compound, symmetry, method, remark, result
Ca13Mg2, #2, DFT (r2SCAN), -, density 1.57 g/cm³
amorphous Sb27As17Si12Se44, -, r2SCAN+rVV10, a learned potential made the glass, density 4.64 g/cm³
"glassy Si–P–O (22.2 at.% Si, 9.5 at.% P and 68.3 at.% O)", -, r2SCAN+rVV10, a learned potential made the glass, density 2.39 g/cm³
MnAl6C4, #164, DFT (r2SCAN), -, density 3.17 g/cm³; energy above competing phases 101 meV/atom; cohesive energy 5.16 eV/atom; states at Fermi level 0.07 per eV per atom